## Zr2FeCo (space group P4/mmm)
SCAN results
remark: doubtful: it includes the strain energy of another functional's geometry
formation energy from the elements: -0.29 eV per atom

## CHf2Tl MAX phase
r2SCAN results
formation energy from the elements: -0.72 eV per atom

## Sr2PdSn2O8 (space group C2/m)
r2SCAN results
formation energy from the elements: -2.03 eV per atom

## LaPd5Sn2 (space group Immm)
r2SCAN results
formation energy from the elements: -0.62 eV per atom

## Cu4Zn2Sn2Se7S (space group P1)
PBEsol results
formation energy from the elements: -0.37 eV per atom

## Ga2Pd9Ta (space group I4/mmm)
BEEF-vdW results
remark: doubtful: it includes the strain energy of another functional's geometry
formation energy from the elements: -0.44 eV per atom

## Ba2CdWO6 (space group I4/m)
PBEsol results
formation energy from the elements: -2.49 eV per atom

## CuPt5 (space group P4/mmm)
OFR2 results
formation energy from the elements: -0.05 eV per atom